Calculated properties

We ran r2SCAN on Ba6Ca2Ir3O18Ru (Cm) and found that its bulk modulus −V(∂P/∂V) is 98.0 GPa.
We ran r2SCAN on F10In3Tl (Pmma) and found that its bulk modulus −V(∂P/∂V) is 44.7 GPa.
We ran r²SCAN+rVV10 on La2NSb (Pnma) and found that its bulk modulus −V(∂P/∂V) is 37.3 GPa.
We ran r2SCAN on Ir4Sc3Zr (R-3m) and found that its bulk modulus −V(∂P/∂V) is 171 GPa.